Computed values

Within r2SCAN+rVV10, Rb<sub>2</sub>Sn<sub>2</sub>O<sub>3</sub> [R-3m] is found to have a conventional cell volume (hexagonal axes) of 477.5 Å³ and a number of formula units Z of 3. Within HSE06, P<sub>3</sub>O<sub>4</sub>Br [P4/mmm] is found to have a conventional cell volume of 96.64 Å³ and a number of formula units Z of 1. Within AM05, Pd [Fm-3m] is found to have a conventional cell volume (4 atoms) of 58.00 Å³. Within r2SCAN, Ca2In6Cd [P-3m1] is found to have a conventional cell volume (9 atoms) of 238.8 Å³. Within r2SCAN, Y<sub>3</sub>HfInAlSi<sub>4</sub> [Pm] is found to have a conventional cell volume of 200.3 Å³ and a number of atoms in the cell of 10. BaMgGa<sub>4</sub> [Pmmm] was studied in PBE, where its conventional cell volume equals 151.2 Å³, its number of atoms in the cell equals 6 and its volume per atom equals 25.19 Å³. Within optB86b-vdW, PbVO3Cl [Pnma] is found to have a conventional cell volume (24 atoms) of 379.9 Å³. Within PBEsol, MgCd<sub>3</sub>Te<sub>4</sub> [P-4m2] is found to have a conventional cell volume of 270.1 Å³ and a number of formula units Z of 1. Within r2SCAN, CsRb<sub>2</sub>LuF<sub>6</sub> [P4<sub>2</sub>/n] is found to have a conventional cell volume (Z = 4) of 848.8 Å³ and a volume per atom of 21.22 Å³. Mg2SiO4 [P-3m1] was studied in r2SCAN+D3(BJ)-ATM, where its conventional cell volume equals 144.5 Å³ and its number of atoms in the cell equals 14. Within PET-OMAD-S (machine-learned potential), marcasite-type RuSb<sub>2</sub> [Pnnm] is found to have a conventional cell volume (Z = 2) of 126.0 Å³. Within r2SCAN+rVV10, kesterite-type Cu<sub>2</sub>ZnSiTe<sub>4</sub> is found to have a conventional cell volume of 418.7 Å³, a number of formula units Z of 2 and a volume per atom of 26.17 Å³. GeIr<sub>2</sub>O<sub>6</sub> [Pbcn] was studied in r2SCAN, where its conventional cell volume (36 atoms) equals 365.4 Å³. Ta<sub>2</sub>NbVS<sub>8</sub> [Pmm2] was studied in HSE06+D3(BJ), where its conventional cell volume equals 217.1 Å³ and its number of atoms in the cell equals 12. La<sub>2</sub>CuAl<sub>7</sub> [P4mm] was studied in r2SCAN+rVV10, where its conventional cell volume equals 201.9 Å³ and its number of atoms in the cell equals 10. Lu<sub>4</sub>Co<sub>3</sub> [I-43d] was studied in r2SCAN, where its conventional cell volume (28 atoms) equals 531.4 Å³ and its volume per atom equals 18.98 Å³.